At the r2SCAN+rVV10 level, MgCd3Zn2O6 (P3m1) shows a unit cell volume (12 atoms) of 165.7 Å³. According to DFT-PBEsol, Cd4BeSeTe4 (R3m) has a unit cell volume (hexagonal axes, 30 atoms) of 913.5 Å³. At the r2SCAN+rVV10 level, KIn$_{5}$Se$_{8}$ (C2/m, monoclinic) shows a unit cell volume (28 atoms) of 756.8 Å³ and a volume per atom of 27.03 Å³. According to r2SCAN+rVV10, NaLiTl$_{2}$Te$_{2}$ (Ibam, orthorhombic) has a unit cell volume of 719.0 Å³ and a number of formula units Z of 4. According to DFT (r2SCAN), silver indium sulfide (R$\bar{3}$m, rhombohedral) has a unit cell volume (hexagonal axes) of 239.5 Å³ and a number of atoms in the cell of 12. According to DFT (r2SCAN), Zr$_{6}$Al$_{2}$GaN$_{3}$ (C2/m, monoclinic) has a unit cell volume (24 atoms) of 391.3 Å³. According to WC, Ca$_{3}$Cu$_{2}$Zn$_{2}$P$_{4}$ (P$\bar{3}$m1, trigonal) has a unit cell volume (11 atoms) of 201.4 Å³. According to SCAN, MgAgCd$_{2}$ (Fm$\bar{3}$m, cubic) has a unit cell volume (16 atoms) of 304.3 Å³.